First-principles data

Crystal	Symmetry	Functional	Result
Cs$_2$CuAuF$_8$	#71	r²SCAN+U	cesium 5p occupation number per atom 6.0; cesium 5p band centre (filled states only, valence band top at zero) -4.79 eV; copper 3d occupation number per atom 8.9; copper 3d band centre (filled states only, valence band top at zero) -3.83 eV; gold 5d occupation number per atom 8.6; gold 5d band centre (filled states only, valence band top at zero) -2.50 eV
BaIr$_2$F$_{12}$	#2	r²SCAN+rVV10	barium 5p occupation number per atom 6.0; barium 5p band centre (filled states only, valence band top at zero) -11.00 eV; iridium 5d occupation number per atom 6.0; iridium 5d band centre (filled states only, valence band top at zero) -4.77 eV; fluorine 2p occupation number per atom 5.5; fluorine 2p band centre (filled states only, valence band top at zero) -4.35 eV
Na$_2$CuFeO$_4$	#10	r²SCAN+U	copper 3d occupation number per atom 9.0; copper 3d band centre (filled states only, valence band top at zero) -4.89 eV; iron 3d occupation number per atom 5.7; iron 3d band centre (filled states only, valence band top at zero) -5.70 eV; oxygen 2p occupation number per atom 5.2; oxygen 2p band centre (filled states only, valence band top at zero) -2.68 eV
ZrTiBi4	I422	r²SCAN+rVV10	bismuth 6p occupation number per atom 3.3; occupied Bi 6p band center relative to the Fermi level -3.02 eV
Ca$_2$Au$_5$Zn$_4$	#71	r2SCAN	gold 5d occupation number per atom 9.8; occupied Au 5d band center relative to the Fermi level -4.84 eV; zinc 3d occupation number per atom 10; occupied Zn 3d band center relative to the Fermi level -7.56 eV
La$_2$Ni$_5$C$_3$	#127	r2SCAN	lanthanum 5d occupation number per atom 2.1; occupied La 5d band center relative to the Fermi level -2.84 eV; lanthanum 4f occupation number per atom 0.2; occupied La 4f band center relative to the Fermi level -2.08 eV; nickel 3d occupation number per atom 8.7; occupied Ni 3d band center relative to the Fermi level -2.14 eV
LaScRh	P4/nmm	r2SCAN	lanthanum 5d occupation number per atom 2.4; occupied La 5d band center relative to the Fermi level -1.77 eV; lanthanum 4f occupation number per atom 0.2; occupied La 4f band center relative to the Fermi level -2.24 eV; scandium 3d occupation number per atom 1.7; occupied Sc 3d band center relative to the Fermi level -1.78 eV
ScGa	#63	r2SCAN	scandium 3d occupation number per atom 1.7; occupied Sc 3d band center relative to the Fermi level -1.40 eV; gallium 4s occupation number per atom 1.1; occupied Ga 4s band center relative to the Fermi level -6.41 eV; gallium 4p occupation number per atom 2.6; occupied Ga 4p band center relative to the Fermi level -2.20 eV
AgAlSiSe$_4$	#82	r²SCAN+rVV10	silver 4d occupation number per atom 9.9; silver 4d band centre (filled states only, valence band top at zero) -2.85 eV; aluminum 3p occupation number per atom 1.7; silicon 3p occupation number per atom 2.3; selenium 4p occupation number per atom 4.6; selenium 4p band centre (filled states only, valence band top at zero) -2.58 eV
InSn$_2$Sb$_3$	#139	r²SCAN+rVV10	antimony 5s occupation number per atom 1.6; occupied Sb 5s band center relative to the Fermi level -9.03 eV; antimony 5p occupation number per atom 3.4; occupied Sb 5p band center relative to the Fermi level -2.75 eV
RbKPdSe$_2$	#44	r²SCAN+rVV10	rubidium 4p occupation number per atom 6.0; rubidium 4p band centre (filled states only, valence band top at zero) -10.94 eV; potassium 3p occupation number per atom 6.0; potassium 3p band centre (filled states only, valence band top at zero) -14.01 eV; palladium 4d occupation number per atom 9.0; palladium 4d band centre (filled states only, valence band top at zero) -2.22 eV
Zn$_2$(BO$_3$)(OH)	#4	r2SCAN	zinc 3d occupation number per atom 9.9; zinc 3d band centre (filled states only, valence band top at zero) -3.96 eV; hydrogen 1s occupation number per atom 0.3; hydrogen 1s band centre (filled states only, valence band top at zero) -5.84 eV; boron 2p occupation number per atom 1.0; boron 2p band centre (filled states only, valence band top at zero) -4.51 eV